At the r²SCAN + spin-orbit coupling level, electrons in RuGa3 (P42/mnm) (remark: The undoped crystal's own electrons and holes change the coefficient by 10 μV/K or more up to 10¹⁸ per cm³ at 600 K and up to 10²⁰ at 900 K, and the second set's often at heavier doping and lower temperature too. Those values, of which some even have their sign reversed, hang on the gap, and on giving electrons and holes the same relaxation time. HSE06 gives these bands a gap of 0.80 eV) shows a S (600 K, doping 1e+18 cm⁻³) of -238 uV/K, a S (600 K, doping 1e+19 cm⁻³) of -477 uV/K, a S (600 K, doping 1e+20 cm⁻³) of -297 uV/K and a S (600 K, doping 1e+21 cm⁻³) of -149 uV/K. According to r²SCAN + spin-orbit coupling, holes in pyrite-type PtP2 (Pa-3) has a S (600 K, doping 1e+18 cm⁻³) of 630 uV/K, a S (600 K, doping 1e+19 cm⁻³) of 432 uV/K, a S (600 K, doping 1e+20 cm⁻³) of 240 uV/K and a S (600 K, doping 1e+21 cm⁻³) of 81 uV/K. At the r²SCAN + spin-orbit coupling level, electron carriers in CaCu4P2 (P4_2/mnm, No. 136) (remark: The undoped crystal's own electrons and holes change the coefficient by 10 μV/K or more up to 10²¹ per cm³ at 300 K, up to 10²¹ at 600 K and up to 10²¹ at 900 K, and the second set's often at heavier doping and lower temperature too. Those values hang on the overlap, and on giving electrons and holes the same relaxation time. r2SCAN can close a real gap) shows a S (600 K, doping 1e+18 cm⁻³) of -9 uV/K, a S (600 K, doping 1e+19 cm⁻³) of -9 uV/K, a S (600 K, doping 1e+20 cm⁻³) of -10 uV/K and a S (600 K, doping 1e+21 cm⁻³) of -11 uV/K. According to r²SCAN + spin-orbit coupling, holes in BaMg2Sb2 (P-3m1) (remark: The undoped crystal's own electrons and holes change the coefficient by 10 μV/K or more up to 10¹⁸ per cm³ at 900 K, and the second set's often at heavier doping and lower temperature too. Those values hang on the gap, and on giving electrons and holes the same relaxation time. r2SCAN usually makes a gap too narrow. HSE06 gives these bands a gap of 1.14 eV) has a S (600 K, doping 1e+18 cm⁻³) of 537 uV/K, a S (600 K, doping 1e+19 cm⁻³) of 342 uV/K, a S (600 K, doping 1e+20 cm⁻³) of 165 uV/K and a S (600 K, doping 1e+21 cm⁻³) of 62 uV/K. According to HSE06 + spin-orbit coupling, holes in Bi2In2Se5 (P-3m1) has a S (600 K, doping 1e+18 cm⁻³) of 13 uV/K, a S (600 K, doping 1e+19 cm⁻³) of 13 uV/K, a S (600 K, doping 1e+20 cm⁻³) of 17 uV/K and a S (600 K, doping 1e+21 cm⁻³) of 26 uV/K. According to r²SCAN + spin-orbit coupling, valence-band holes in Ag2CdGeS4 (Pna2_1, No. 33) has a S (600 K, doping 1e+18 cm⁻³) of 708 uV/K, a S (600 K, doping 1e+19 cm⁻³) of 510 uV/K, a S (600 K, doping 1e+20 cm⁻³) of 315 uV/K and a S (600 K, doping 1e+21 cm⁻³) of 139 uV/K. According to HSE06 + spin-orbit coupling, holes in Ca2Nb2O7 (P21) (remark: The holes are so heavy that they may hop rather than move in bands, which the calculation assumes) has a S (600 K, doping 1e+18 cm⁻³) of 784 uV/K, a S (600 K, doping 1e+19 cm⁻³) of 586 uV/K, a S (600 K, doping 1e+20 cm⁻³) of 388 uV/K and a S (600 K, doping 1e+21 cm⁻³) of 190 uV/K. According to r²SCAN + spin-orbit coupling, electron carriers in InIrSe3 (R-3, No. 148) (remark: The undoped crystal's own electrons and holes change the coefficient by 10 μV/K or more up to 10¹⁹ per cm³ at 600 K and up to 10¹⁹ at 900 K, and the second set's often at heavier doping and lower temperature too. Those values hang on the gap, and on giving electrons and holes the same relaxation time. r2SCAN usually makes a gap too narrow. HSE06 gives these bands a gap of 0.73 eV) has a S (600 K, doping 1e+18 cm⁻³) of -169 uV/K, a S (600 K, doping 1e+19 cm⁻³) of -160 uV/K, a S (600 K, doping 1e+20 cm⁻³) of -94 uV/K and a S (600 K, doping 1e+21 cm⁻³) of -90 uV/K. At the HSE06 + spin-orbit coupling level, valence-band holes in SrNiC2 (Amm2, No. 38) shows a S (600 K, doping 1e+18 cm⁻³) of 325 uV/K, a S (600 K, doping 1e+19 cm⁻³) of 388 uV/K, a S (600 K, doping 1e+20 cm⁻³) of 214 uV/K and a S (600 K, doping 1e+21 cm⁻³) of 89 uV/K. According to HSE06 + spin-orbit coupling, valence-band holes in La2O2(SO4) (C2/c, No. 15) has a S (600 K, doping 1e+18 cm⁻³) of 818 uV/K, a S (600 K, doping 1e+19 cm⁻³) of 620 uV/K, a S (600 K, doping 1e+20 cm⁻³) of 421 uV/K and a S (600 K, doping 1e+21 cm⁻³) of 221 uV/K. At the r²SCAN + spin-orbit coupling level, valence-band holes in Sr4PdTi3O12 (P-1, No. 2) (remark: The undoped crystal's own electrons and holes change the coefficient by 10 μV/K or more up to 10¹⁹ per cm³ at 900 K, and the second set's often at heavier doping and lower temperature too. Those values hang on the gap, and on giving electrons and holes the same relaxation time. r2SCAN usually makes a gap too narrow) shows a S (600 K, doping 1e+18 cm⁻³) of 812 uV/K, a S (600 K, doping 1e+19 cm⁻³) of 614 uV/K, a S (600 K, doping 1e+20 cm⁻³) of 416 uV/K and a S (600 K, doping 1e+21 cm⁻³) of 218 uV/K. At the r²SCAN + spin-orbit coupling level, holes in SrAg2SiSe2S2 (C2) (remark: The undoped crystal's own electrons and holes change the coefficient by 10 μV/K or more up to 10¹⁸ per cm³ at 900 K, and the second set's often at heavier doping and lower temperature too. Those values hang on the gap, and on giving electrons and holes the same relaxation time. r2SCAN usually makes a gap too narrow. HSE06 gives these bands a gap of 1.35 eV) shows a S (600 K, doping 1e+18 cm⁻³) of 474 uV/K, a S (600 K, doping 1e+19 cm⁻³) of 279 uV/K and a S (600 K, doping 1e+20 cm⁻³) of 112 uV/K. At the r²SCAN + spin-orbit coupling level, electron carriers in InAl2P3 (Cc, No. 9) shows a S (600 K, doping 1e+18 cm⁻³) of -558 uV/K, a S (600 K, doping 1e+19 cm⁻³) of -363 uV/K, a S (600 K, doping 1e+20 cm⁻³) of -184 uV/K and a S (600 K, doping 1e+21 cm⁻³) of -60 uV/K. At the HSE06 + spin-orbit coupling level, valence-band holes in AgB4O6F (C2, No. 5) (remark: The holes are so heavy that they may hop rather than move in bands, which the calculation assumes) shows a S (600 K, doping 1e+18 cm⁻³) of 841 uV/K, a S (600 K, doping 1e+19 cm⁻³) of 642 uV/K, a S (600 K, doping 1e+20 cm⁻³) of 444 uV/K and a S (600 K, doping 1e+21 cm⁻³) of 242 uV/K. At the HSE06 + spin-orbit coupling level, holes in AgAlSiTe4 (I-4) shows a S (600 K, doping 1e+18 cm⁻³) of 583 uV/K, a S (600 K, doping 1e+19 cm⁻³) of 389 uV/K, a S (600 K, doping 1e+20 cm⁻³) of 222 uV/K and a S (600 K, doping 1e+21 cm⁻³) of 100 uV/K. At the r²SCAN + spin-orbit coupling level, valence-band holes in Rb2AgNbS4 (Fddd, No. 70) shows a S (600 K, doping 1e+18 cm⁻³) of 736 uV/K, a S (600 K, doping 1e+19 cm⁻³) of 538 uV/K, a S (600 K, doping 1e+20 cm⁻³) of 341 uV/K and a S (600 K, doping 1e+21 cm⁻³) of 157 uV/K. According to HSE06 + spin-orbit coupling, valence-band holes in Mg2SiO4 (P-3m1, No. 164) has a S (600 K, doping 1e+18 cm⁻³) of 758 uV/K, a S (600 K, doping 1e+19 cm⁻³) of 560 uV/K, a S (600 K, doping 1e+20 cm⁻³) of 363 uV/K and a S (600 K, doping 1e+21 cm⁻³) of 176 uV/K. At the HSE06 + spin-orbit coupling level, holes in GeSb2Se4 (R3m) shows a S (600 K, doping 1e+18 cm⁻³) of 47 uV/K, a S (600 K, doping 1e+19 cm⁻³) of 148 uV/K, a S (600 K, doping 1e+20 cm⁻³) of 135 uV/K and a S (600 K, doping 1e+21 cm⁻³) of 46 uV/K. At the r²SCAN + spin-orbit coupling level, electron carriers in Ag2AlBSe4 (I-4, No. 82) shows a S (600 K, doping 1e+18 cm⁻³) of -352 uV/K, a S (600 K, doping 1e+19 cm⁻³) of -168 uV/K and a S (600 K, doping 1e+20 cm⁻³) of -52 uV/K. At the r²SCAN + spin-orbit coupling level, holes in SrIrP (P213) (remark: The undoped crystal's own electrons and holes change the coefficient by 10 μV/K or more up to 10²¹ per cm³ at 300 K, up to 10²¹ at 600 K and up to 10²¹ at 900 K, and the second set's often at heavier doping and lower temperature too. Those values hang on the overlap, and on giving electrons and holes the same relaxation time. r2SCAN can close a real gap. HSE06 gives these bands no gap) shows a S (600 K, doping 1e+18 cm⁻³) of 6 uV/K, a S (600 K, doping 1e+19 cm⁻³) of 6 uV/K, a S (600 K, doping 1e+20 cm⁻³) of 6 uV/K and a S (600 K, doping 1e+21 cm⁻³) of 7 uV/K. According to HSE06 + spin-orbit coupling, holes in SnGe2F6 (C2/c) has a S (600 K, doping 1e+18 cm⁻³) of 726 uV/K, a S (600 K, doping 1e+19 cm⁻³) of 527 uV/K, a S (600 K, doping 1e+20 cm⁻³) of 330 uV/K and a S (600 K, doping 1e+21 cm⁻³) of 135 uV/K. At the r²SCAN + spin-orbit coupling level, valence-band holes in CsGa3 (I-4m2, No. 119) (remark: The undoped crystal's own electrons and holes change the coefficient by 10 μV/K or more up to 10¹⁹ per cm³ at 600 K and up to 10²⁰ at 900 K, and the second set's often at heavier doping and lower temperature too. Those values hang on the gap, and on giving electrons and holes the same relaxation time. r2SCAN usually makes a gap too narrow. HSE06 gives these bands a gap of 0.43 eV) shows a S (600 K, doping 1e+18 cm⁻³) of 94 uV/K, a S (600 K, doping 1e+19 cm⁻³) of 318 uV/K, a S (600 K, doping 1e+20 cm⁻³) of 250 uV/K and a S (600 K, doping 1e+21 cm⁻³) of 81 uV/K. According to HSE06 + spin-orbit coupling, electrons in Mg6SiO8 (Fm-3m) has a S (600 K, doping 1e+18 cm⁻³) of -462 uV/K, a S (600 K, doping 1e+19 cm⁻³) of -267 uV/K and a S (600 K, doping 1e+20 cm⁻³) of -102 uV/K. According to r²SCAN + spin-orbit coupling, electron carriers in brownmillerite Sr2In2O5 has a S (600 K, doping 1e+18 cm⁻³) of -440 uV/K, a S (600 K, doping 1e+19 cm⁻³) of -247 uV/K and a S (600 K, doping 1e+20 cm⁻³) of -90 uV/K.